Computed values

According to r²SCAN with HSE06 band edges, Tm_{Dy} in DyOF in R-3m, #166 (in the growth that favours it most) (remark: further charges may be stable) has a formation energy (charge 0, Fermi level at VBM) of 0.06 eV.